First-principles data

Task: estimate the r2SCAN+rVV10 result for Sr2PuBr6 (C2/m, No. 12).
Answer: effective mass of holes within the layers 3.5 m_e, hole density-of-states effective mass 5.4 m_e, effective valence band density of states (300 K) 3.2e+20 per cm³ and separation of the two highest valence bands in the VBM spin channel 0.00 eV

Q: What does DFT-r2SCAN give for Sc3Co2Ga (P4/mmm, No. 123) (ferromagnetic configuration)?
A: The density of electronic states g(E) within roughly 0.4 eV on either side of the Fermi level is 0.393 states/eV per atom, the spin polarisation of the electronic states near the Fermi level is 26.62 % and the largest local spin magnetic moment μ_spin is 1.253 μ_B.

Task: estimate the DFT-HSE06 result for LiGdUF8 (I-4).
Answer: calculated energy band gap 3.46 eV

Task: estimate the DFT-r2SCAN result for Tl2Cr3S6 (C2/m).
Answer: Tl-6s N(EF) per eV per Tl atom 0.082, Tl-6p N(EF) per eV per Tl atom 0.010, Cr-3d N(EF) per eV per Cr atom 0.13 and S-3p N(EF) per eV per S atom 0.16

Q: What does DFT-HSE06 give for Cs5H3At2 (C2/m, No. 12)?
A: The calculated minimum direct energy gap is 3.78 eV, the calculated band-gap energy (incl. SOC) is 3.64 eV and the calculated smallest direct gap including spin–orbit coupling (SOC) is 3.75 eV.

Task: estimate the DFT-r2SCAN result for Sr2ScPd4Sn3 (P-4m2, No. 115).
Answer: number of electrons in occupied 5p states per Sn atom 3.1 and Sn 5p-band center vs. EF (occupied states) -2.60 eV

Task: estimate the DFT-r2SCAN result for Cm(OH)2Cl (P21/m, No. 11).
Answer: calculated band-gap energy (incl. SOC) 3.77 eV

Q: What does DFT-r2SCAN give for Zr6CuGa2 (P-62m, No. 189)?
A: The number of electrons in occupied 4p states per Ga atom is 2.4 and the Ga 4p-band center vs. EF (occupied states) is -1.98 eV.

Task: estimate the r2SCAN+rVV10 result for HgZnTe2 (I-42d).
Answer: atomic volume 31.1 Å^3/atom

Task: estimate the DFT-r2SCAN result for YCuSe2 (P-421m, No. 113).
Answer: atomic volume 23.3 Å^3/atom

Q: What does DFT-r2SCAN give for HfZrTiAl (I-4m2)?
A: The net spin moment is 0.00 Bohr magnetons per atom.

Task: estimate the DFT-r2SCAN result for Li3MnN2 (Cmcm, No. 63).
Answer: mean Bader atomic volume of lithium 3.3 Å^3, mean Bader atomic volume of manganese 16.5 Å^3 and mean Bader atomic volume of nitrogen 18.6 Å^3

Q: What does DFT-PBEsol give for N substituting for O (4-fold site) in Rb2Li2ThO4 (C2/m) (1 in 16)?
A: The calculated maximum gap around the Fermi energy is 2.481 eV and the calculated electronic gap between occupied and empty levels is 0.756 eV.

Q: What does r2SCAN+D3(BJ) give for Hf2ZrS4Se2 (C2, No. 5)?
A: The directional harmonic mean hole mass ⟨1/mh*⟩⁻¹ is 0.694 m_e.

Task: estimate the DFT-r2SCAN result for La3YMg (C2/m).
Answer: DOS at EF 0.86 per eV per atom

Task: estimate the r2SCAN+rVV10 result for Ir (001) in contact with polar orthorhombic hafnia-structured HfO2 (110).
Answer: equilibrium interface separation deq 2.07 Å